Calculated properties

Compound  Method  Remark  Result
amorphous Ge23Se53S24  r2SCAN+rVV10  a learned potential made the glass  harmonic cV at 500 K 0.365 J/g·K; harmonic cV at 600 K 0.369 J/g·K
a-ZrO2-TiO2 (molar ratio 90:10)  r2SCAN+rVV10  a learned potential made the glass  harmonic cV at 500 K 0.562 J/g·K; harmonic cV at 600 K 0.581 J/g·K
a-TiO2-Ta2O5 (molar ratio 94.2:5.8)  r2SCAN+rVV10  a learned potential made the glass  harmonic cV at 100 K 0.209 J/g·K; harmonic cV at 150 K 0.339 J/g·K; harmonic cV at 200 K 0.443 J/g·K; harmonic cV at 250 K 0.522 J/g·K; harmonic cV at 300 K 0.580 J/g·K; harmonic cV at 400 K 0.656 J/g·K
a-Si44Se26Ge16Te14  r2SCAN+rVV10  a learned potential made the glass  harmonic cV at 100 K 0.216 J/g·K; harmonic cV at 150 K 0.276 J/g·K; harmonic cV at 200 K 0.315 J/g·K; harmonic cV at 250 K 0.339 J/g·K; harmonic cV at 300 K 0.355 J/g·K; harmonic cV at 400 K 0.373 J/g·K
amorphous B55N23H22 at 2.413 g/cm³  r2SCAN+rVV10  a learned potential made the glass  harmonic cV at 500 K 1.63 J/g·K; harmonic cV at 600 K 1.83 J/g·K
a-Al2O3–P2O5–SiO2 (53.5 mol% Al2O3, 21.9 mol% P2O5, 24.6 mol% SiO2)  r2SCAN+rVV10  a learned potential made the glass  harmonic cV at 500 K 0.982 J/g·K; harmonic cV at 600 K 1.04 J/g·K
amorphous Si82Y18 oxide  r2SCAN+rVV10  a learned potential made the glass  harmonic cV at 100 K 0.246 J/g·K; harmonic cV at 150 K 0.378 J/g·K; harmonic cV at 200 K 0.487 J/g·K; harmonic cV at 250 K 0.576 J/g·K; harmonic cV at 300 K 0.650 J/g·K; harmonic cV at 400 K 0.762 J/g·K
amorphous Hf75Al25 oxide  r2SCAN+rVV10  a learned potential made the glass  harmonic cV at 100 K 0.122 J/g·K; harmonic cV at 150 K 0.186 J/g·K; harmonic cV at 200 K 0.238 J/g·K; harmonic cV at 250 K 0.278 J/g·K; harmonic cV at 300 K 0.308 J/g·K; harmonic cV at 400 K 0.347 J/g·K
a-HfO2-Ta2O5 (molar ratio 87.6:12.4)  r2SCAN+rVV10  a learned potential made the glass  harmonic cV at 100 K 0.117 J/g·K; harmonic cV at 150 K 0.172 J/g·K; harmonic cV at 200 K 0.216 J/g·K; harmonic cV at 250 K 0.249 J/g·K; harmonic cV at 300 K 0.274 J/g·K; harmonic cV at 400 K 0.306 J/g·K
a-Se40Sb35Ge25  r2SCAN+rVV10  a learned potential made the glass  harmonic cV at 500 K 0.266 J/g·K; harmonic cV at 600 K 0.267 J/g·K
a-HfO2–Al2O3–La2O3–ZrO2 (54.5 mol% HfO2, 16.2 mol% Al2O3, 13.6 mol% La2O3, 15.6 mol% ZrO2)  r2SCAN+rVV10  a learned potential made the glass  harmonic cV at 100 K 0.143 J/g·K; harmonic cV at 150 K 0.214 J/g·K; harmonic cV at 200 K 0.271 J/g·K; harmonic cV at 250 K 0.313 J/g·K; harmonic cV at 300 K 0.345 J/g·K; harmonic cV at 400 K 0.385 J/g·K
a-Si0.64Ca0.36O1.02N0.42  r2SCAN+rVV10  a learned potential made the glass  harmonic cV at 500 K 0.911 J/g·K; harmonic cV at 600 K 0.962 J/g·K
a-HfO2–La2O3–SiO2–TiO2 (41.4 mol% HfO2, 14.9 mol% La2O3, 29.9 mol% SiO2, 13.8 mol% TiO2)  r2SCAN+rVV10  a learned potential made the glass  harmonic cV at 500 K 0.434 J/g·K; harmonic cV at 600 K 0.451 J/g·K
amorphous Zr36Al26Nb23Y15 oxide  r2SCAN+rVV10  a learned potential made the glass  harmonic cV at 100 K 0.188 J/g·K; harmonic cV at 150 K 0.299 J/g·K; harmonic cV at 200 K 0.388 J/g·K; harmonic cV at 250 K 0.455 J/g·K; harmonic cV at 300 K 0.505 J/g·K; harmonic cV at 400 K 0.570 J/g·K
a-B46C15H29N10 (2.484 g/cm3)  r2SCAN+rVV10  a learned potential made the glass; the glass is under strong stress  harmonic cV at 100 K 0.137 J/g·K; harmonic cV at 150 K 0.325 J/g·K; harmonic cV at 200 K 0.547 J/g·K; harmonic cV at 250 K 0.778 J/g·K; harmonic cV at 300 K 1.00 J/g·K; harmonic cV at 400 K 1.39 J/g·K
Co63Ti14Ta12Fe11 amorphous alloy  r2SCAN  a learned potential made the glass; some cells are partly ordered  harmonic cV at 500 K 0.338 J/g·K; harmonic cV at 600 K 0.341 J/g·K
amorphous Si17Se83  r2SCAN+rVV10  a learned potential made the glass  harmonic cV at 100 K 0.227 J/g·K; harmonic cV at 150 K 0.272 J/g·K; harmonic cV at 200 K 0.299 J/g·K; harmonic cV at 250 K 0.316 J/g·K; harmonic cV at 300 K 0.326 J/g·K; harmonic cV at 400 K 0.337 J/g·K
amorphous Fe85B5Co5P5  r2SCAN  a learned potential made the glass; some cells are partly ordered  harmonic cV at 500 K 0.454 J/g·K; harmonic cV at 600 K 0.459 J/g·K
a-Y2O3–Lu2O3–HfO2 (44.2 mol% Y2O3, 22.5 mol% Lu2O3, 33.3 mol% HfO2)  r2SCAN+rVV10  a learned potential made the glass  harmonic cV at 500 K 0.382 J/g·K; harmonic cV at 600 K 0.392 J/g·K
a-Ga2O3–SnO2–HfO2 (43.9 mol% Ga2O3, 41.7 mol% SnO2, 14.4 mol% HfO2)  r2SCAN+rVV10  a learned potential made the glass  harmonic cV at 100 K 0.167 J/g·K; harmonic cV at 150 K 0.253 J/g·K; harmonic cV at 200 K 0.321 J/g·K; harmonic cV at 250 K 0.373 J/g·K; harmonic cV at 300 K 0.411 J/g·K; harmonic cV at 400 K 0.460 J/g·K
amorphous Na34Al31Si20Mg15 oxide  r2SCAN+rVV10  a learned potential made the glass  harmonic cV at 100 K 0.342 J/g·K; harmonic cV at 150 K 0.517 J/g·K; harmonic cV at 200 K 0.655 J/g·K; harmonic cV at 250 K 0.764 J/g·K; harmonic cV at 300 K 0.849 J/g·K; harmonic cV at 400 K 0.969 J/g·K
amorphous Ta61Sr39 oxide  r2SCAN+rVV10  a learned potential made the glass  harmonic cV at 100 K 0.154 J/g·K; harmonic cV at 150 K 0.214 J/g·K; harmonic cV at 200 K 0.259 J/g·K; harmonic cV at 250 K 0.293 J/g·K; harmonic cV at 300 K 0.318 J/g·K; harmonic cV at 400 K 0.351 J/g·K
amorphous Co74P18Zr8  r2SCAN  a learned potential made the glass  harmonic cV at 500 K 0.426 J/g·K; harmonic cV at 600 K 0.430 J/g·K
amorphous Nb78Ga15Si7 oxide  r2SCAN+rVV10  a learned potential made the glass  harmonic cV at 100 K 0.206 J/g·K; harmonic cV at 150 K 0.309 J/g·K; harmonic cV at 200 K 0.388 J/g·K; harmonic cV at 250 K 0.448 J/g·K; harmonic cV at 300 K 0.494 J/g·K; harmonic cV at 400 K 0.555 J/g·K
a-Al0.56Si0.44O1.59N0.08  r2SCAN+rVV10  a learned potential made the glass  harmonic cV at 500 K 0.993 J/g·K; harmonic cV at 600 K 1.05 J/g·K
a-Si0.51B0.49O1.15N0.4  r2SCAN+rVV10  a learned potential made the glass  harmonic cV at 500 K 1.08 J/g·K; harmonic cV at 600 K 1.16 J/g·K
a-Nb2O5-La2O3 (molar ratio 93:7)  r2SCAN+rVV10  a learned potential made the glass  harmonic cV at 500 K 0.560 J/g·K; harmonic cV at 600 K 0.580 J/g·K
amorphous Sb33Ge30S37  r2SCAN+rVV10  a learned potential made the glass  harmonic cV at 500 K 0.329 J/g·K; harmonic cV at 600 K 0.332 J/g·K
a-C57H43 (2.481 g/cm3)  r2SCAN+rVV10  a learned potential made the glass; the glass is under strong stress  harmonic cV at 500 K 1.55 J/g·K; harmonic cV at 600 K 1.84 J/g·K
amorphous Fe55B25Co20  r2SCAN  a learned potential made the glass  harmonic cV at 500 K 0.512 J/g·K; harmonic cV at 600 K 0.522 J/g·K
Zr64Si36 amorphous alloy  r2SCAN  a learned potential made the glass  harmonic cV at 500 K 0.352 J/g·K; harmonic cV at 600 K 0.356 J/g·K
a-SnO2–ZnO–MgO (57 mol% SnO2, 27 mol% ZnO, 16 mol% MgO)  r2SCAN+rVV10  a learned potential made the glass  harmonic cV at 500 K 0.503 J/g·K; harmonic cV at 600 K 0.519 J/g·K